compound; symmetry; system; theory; remark; result
BaAgZnGa2; I-4m2; -; HSE; -; formation energy -0.3 eV per atom
LaAgAl2Si; Imm2; -; r²SCAN; -; "mean Bader basin volume (La) 22.8 Å³; mean Bader basin volume (Ag) 23.4 Å³; mean Bader basin volume (Al) 14.0 Å³; mean Bader basin volume (Si) 26.7 Å³"
AgAlSiSe4; I-4; Sr_Ag center, in the growth that favours it most; r2SCAN+rVV10 with HSE06 band edges; -; "formation energy with Fermi level at valence band top (charge +1) 0.60 eV; formation energy with Fermi level at valence band top (charge -1) 5.83 eV"
Ti5Se4; I4/m; -; r²SCAN; -; formation energy -1.2 eV per atom
Ta2Co9Si; P-3m1; (10-10) facet; r²SCAN; -; surface energy 2.5 J/m²
HfTeO5; C2/c; -; r²SCAN; -; lattice thermal conductivity in its best direction at 300 K by the Boltzmann equation in r2SCAN 20.04 W/(m K)
La2Mg4NiPt; Amm2; -; r²SCAN; metallic, and in good metals electrons carry most of the heat; "bulk over shear modulus 2.40; longitudinal sound speed 4.00 km/s; transverse sound speed 2.07 km/s; mean sound speed 2.32 km/s; Debye temperature 243 K; minimum lattice thermal conductivity 0.56 W/(m K)"
V0.5Cr0.5; Im-3m; random substitutional alloy; r²SCAN; -; volume 13 Å³ per atom
Sr4Br3Cl5; Pm; +1.8% shear strain between [100] and [010]; r²SCAN; -; "mean distance to the nearest neighbour 2.966 Å; shortest distance from Br to its first shell of neighbours 3.030 Å; longest distance from Br to its first shell of neighbours 3.148 Å"
Ba2Sn2Bi; Cmmm; -; r2SCAN+rVV10; -; "field gradient Vzz (Bi) 110 ×10²¹ V/m²; field gradient's asymmetry (Bi) 0.16; quadrupole coupling size (Bi) 1127 MHz; highest NQR line (Bi) 187 MHz"
BaAgTeF; P4/nmm; (101) surface, ending in Ba over AgF; r2SCAN+rVV10; -; calculated gap at face 1.66 eV
LaNi3; R-3m; (0001) facet; r²SCAN; on (0001), next to La and Ni; "barrier to splitting gaseous H2 in r2SCAN 0.037 eV; energy of H2's fragments side by side in r2SCAN -1.55 eV; transition-state energy for splitting H2 in r2SCAN 0.04 eV"
IrBiAs; P21/c; holes; HSE06+SOC; -; "Seebeck coefficient at 900 K (doping 1e+18 per cm³) 51 μV/K; Seebeck coefficient at 900 K (doping 1e+19 per cm³) 175 μV/K; Seebeck coefficient at 900 K (doping 1e+20 per cm³) 250 μV/K; Seebeck coefficient at 900 K (doping 1e+21 per cm³) 109 μV/K"
LaNiZnAl; R3m; -; r²SCAN; -; "field gradient Vzz (Al) 2.95 ×10²¹ V/m²; field gradient's asymmetry (Al) 0.00; quadrupole coupling size (Al) 10.5 MHz; highest NQR line (Al) 3.14 MHz"
rutile titanium dioxide; -; V_O-V_Ti associate; HSE; "sensitive to the host's soft mode; the host may rearrange around v_O–v_Ti(+1)"; net spin moment (charge +1) 1 μB
ZrP2S7; Fddd; (100) facet, S-terminated, with S and S beneath, from the bulk band edges; r2SCAN+rVV10; -; surface ionization energy 6.5 eV
Na2Li(NH2)3; P42/m; interstitial N, in equilibrium with the phases into which the crystal would decompose; r2SCAN with HSE06 band edges; -; formation energy with Fermi level in mid gap 2.43 eV
bct In(110)/rhombohedral Al2O3(0001) junction; -; -; r2SCAN+rVV10; this method failed a lab check: work of separation; work of separation 0.727 J/m²
LaPd4In2; I4/mmm; -; r²SCAN; -; formation energy -0.8 eV per atom
PdPtCuSn; F-43m; -; r²SCAN; -; "states at the Fermi level per eV per atom of its element (Pd 4d) 0.27; states at the Fermi level per eV per atom of its element (Pt 5d) 0.31; states at the Fermi level per eV per atom of its element (Cu 3d) 0.12; states at the Fermi level per eV per atom of its element (Sn 5s) 0.074; states at the Fermi level per eV per atom of its element (Sn 5p) 0.43"
P4132 Ta3Al2C(100) on Pbca HfO2(010); -; -; r2SCAN+rVV10 with HSE06 band edges; this method failed a lab check: a barrier's change between two metals on one substrate; "electron barrier 1.37 eV; hole barrier 4.64 eV"
La3CF5; C2/c; -; r²SCAN; -; "nearest neighbours (La–C) 2.31 Å; nearest neighbours (La–F) 2.50 Å"
Si2(CN2)N2; Pba2; (101) facet; r2SCAN+rVV10; may be polar; surface energy 2.0 J/m²
clinopyroxene manganese metagermanate; -; (001) facet, 10.3 Å film; LDA; "not the ground state; doubtful: it includes the strain energy of another functional's geometry"; surface energy 1.3 J/m²